TbTeBr in #59 was studied in r2SCAN with the gap of HSE06, with independent particles, where its film extinction coefficient at 193 nm equals 1.36 and its film refractive index at 193 nm equals 2.17.
Within r2SCAN+rVV10, with independent particles, In2Pt2Sc in #59 is found to have a film extinction coefficient at 193 nm of 2.03 and a film refractive index at 193 nm of 1.51.